Computed values

Ta₂Co₂GaSb in I4̄2d
functional: r²SCAN
vibrational entropy (50 K): 11.4 J/(mol K)
vibrational entropy (100 K): 49.8 J/(mol K)
vibrational entropy (200 K): 124.2 J/(mol K)
vibrational entropy (298 K): 177.0 J/(mol K)
vibrational entropy (600 K): 277.2 J/(mol K)
vibrational entropy (1000 K): 352.8 J/(mol K)

NiPt₇Cu in Imm2
functional: PBEsol+DMFT
electronic heat capacity coefficient γ: 43.821 mJ/(mol K²)

ScTiCo₂ in Fm3̄m
functional: PBEsol+DMFT
electronic heat capacity coefficient γ: 16.372 mJ/(mol K²)

La₂Ce₃AcN₆ in C2/m
functional: r²SCAN
energy above hull: 12 meV/atom
cohesive energy: 5.90 eV/atom
states at Fermi level: 0.59 per eV per atom
unenhanced Sommerfeld coefficient: 16.7 mJ/(mol K²)
density: 7.89 g/cm³
formation energy with spin-orbit coupling: -1.570 eV/atom